## C5H9NO6S (space group #2)
r2SCAN+rVV10 results
elastic stiffness constant C45: -2.5 GPa
elastic stiffness constant C46: 1.7 GPa
elastic stiffness constant C56: -2.8 GPa

## Ca2MoO4F (space group C2/m)
r2SCAN+U results
elastic stiffness constant C44: 58.6 GPa
elastic stiffness constant C55: 94.0 GPa
elastic stiffness constant C66: 80.2 GPa
elastic stiffness constant C15: 28.5 GPa
elastic stiffness constant C25: 30.4 GPa
elastic stiffness constant C35: 24.7 GPa

## Ru3W (space group #59)
r²SCAN results
elastic stiffness constant C44: 154 GPa
elastic stiffness constant C55: 174 GPa
elastic stiffness constant C66: 171 GPa

## Co4FeTi (space group #216)
r²SCAN results
elastic stiffness constant C11: 252 GPa
elastic stiffness constant C12: 157 GPa
elastic stiffness constant C44: 120 GPa

## BaP2 (space group #7)
r2SCAN+rVV10 results
elastic stiffness constant C46: 3.2 GPa

## BaGeSe3 (space group C2/m)
r2SCAN+rVV10 results
elastic stiffness constant C44: 15.9 GPa
elastic stiffness constant C55: 19.1 GPa
elastic stiffness constant C66: 5.0 GPa
elastic stiffness constant C15: 5.5 GPa
elastic stiffness constant C25: -1.0 GPa
elastic stiffness constant C35: 7.5 GPa

## Y6GeAs2Te3 (space group #12)
r2SCAN+rVV10 results
elastic stiffness constant C44: 60.9 GPa
elastic stiffness constant C55: 60.6 GPa
elastic stiffness constant C66: 49.0 GPa
elastic stiffness constant C15: -20.5 GPa
elastic stiffness constant C25: 20.5 GPa
elastic stiffness constant C35: 0.1 GPa

## SnLa3O3 (space group #12)
r²SCAN results
elastic stiffness constant C11: 127 GPa
elastic stiffness constant C12: 68.6 GPa
elastic stiffness constant C13: 53.3 GPa
elastic stiffness constant C22: 138 GPa
elastic stiffness constant C23: 66.9 GPa
elastic stiffness constant C33: 105 GPa

## AgPtPd (space group #156)
r²SCAN results
elastic stiffness constant C11: 298 GPa
elastic stiffness constant C12: 144 GPa
elastic stiffness constant C13: 122 GPa
elastic stiffness constant C33: 269 GPa
elastic stiffness constant C44: 38.1 GPa
elastic stiffness constant C14: -19.2 GPa

## AgCu2MgO10Se2 (space group #1)
r²SCAN results
elastic stiffness constant C45: -6.1 GPa
elastic stiffness constant C46: 6.6 GPa
elastic stiffness constant C56: -4.1 GPa

## Mo2W6V3 (space group #12)
r²SCAN results
elastic stiffness constant C44: 132 GPa
elastic stiffness constant C55: 135 GPa
elastic stiffness constant C66: 120 GPa
elastic stiffness constant C15: 19.4 GPa
elastic stiffness constant C25: -24.5 GPa
elastic stiffness constant C35: 5.9 GPa

## CaCuGe (space group Pnma)
r²SCAN results
elastic stiffness constant C11: 98.7 GPa
elastic stiffness constant C12: 32.0 GPa
elastic stiffness constant C13: 41.4 GPa
elastic stiffness constant C22: 161 GPa
elastic stiffness constant C23: 49.1 GPa
elastic stiffness constant C33: 127 GPa

## C8H12Br2Se (space group #15)
r2SCAN+rVV10 results
elastic stiffness constant C11: 26.1 GPa
elastic stiffness constant C12: 10.4 GPa
elastic stiffness constant C13: 8.2 GPa
elastic stiffness constant C22: 24.0 GPa
elastic stiffness constant C23: 7.9 GPa
elastic stiffness constant C33: 17.1 GPa

## Zn2V2O7 (space group P-1)
r²SCAN results
elastic stiffness constant C44: 38.0 GPa
elastic stiffness constant C55: 35.1 GPa
elastic stiffness constant C66: 39.3 GPa
elastic stiffness constant C14: -0.8 GPa
elastic stiffness constant C15: -13.6 GPa
elastic stiffness constant C16: 16.5 GPa

## PtGeSe (space group #198)
r²SCAN results
elastic stiffness constant C11: 271 GPa
elastic stiffness constant C12: 67.8 GPa
elastic stiffness constant C44: 66.2 GPa

## Ta3In2Cl9 (space group #12)
r2SCAN+rVV10 results
elastic stiffness constant C44: 9.6 GPa
elastic stiffness constant C55: 3.3 GPa
elastic stiffness constant C66: 16.7 GPa
elastic stiffness constant C15: -0.6 GPa
elastic stiffness constant C25: -0.1 GPa
elastic stiffness constant C35: -1.9 GPa

## Cu20Cs3Te13 (space group #202)
r²SCAN results
elastic stiffness constant C11: 68.2 GPa
elastic stiffness constant C12: 46.9 GPa
elastic stiffness constant C44: 25.2 GPa

## Ni3OF5 (space group #31)
r2SCAN+U results
elastic stiffness constant C44: 101 GPa
elastic stiffness constant C55: 47.8 GPa
elastic stiffness constant C66: 47.9 GPa

## C32H36FeN4 (space group #2)
r2SCAN+rVV10 results
elastic stiffness constant C45: 0.6 GPa
elastic stiffness constant C46: -0.9 GPa
elastic stiffness constant C56: -3.3 GPa

## MnScO3 (space group P21/c)
r2SCAN+U results
elastic stiffness constant C11: 257 GPa
elastic stiffness constant C12: 119 GPa
elastic stiffness constant C13: 73.6 GPa
elastic stiffness constant C22: 366 GPa
elastic stiffness constant C23: 110 GPa
elastic stiffness constant C33: 159 GPa

## ZrScCS (space group #186)
r²SCAN results
elastic stiffness constant C11: 299 GPa
elastic stiffness constant C12: 79.9 GPa
elastic stiffness constant C13: 78.0 GPa
elastic stiffness constant C33: 304 GPa
elastic stiffness constant C44: 116 GPa

## Heusler GaTiNi2 (space group #225)
r²SCAN results
elastic stiffness constant C11: 217 GPa
elastic stiffness constant C12: 169 GPa
elastic stiffness constant C44: 98.3 GPa

## C15H12BrN3O (space group P21)
r2SCAN+rVV10 results
elastic stiffness constant C11: 19.1 GPa
elastic stiffness constant C12: 8.5 GPa
elastic stiffness constant C13: 6.1 GPa
elastic stiffness constant C22: 17.3 GPa
elastic stiffness constant C23: 9.7 GPa
elastic stiffness constant C33: 13.9 GPa

## BaO2 (space group C2/c)
r²SCAN results
elastic stiffness constant C46: 6.8 GPa